PET-OMat-S (machine-learned potential) run on Ti2V2Si3Ge [No. 6] finished: volume of the conventional unit cell (8 atoms) = 115.1 Å³, volume per atom = 14.38 Å³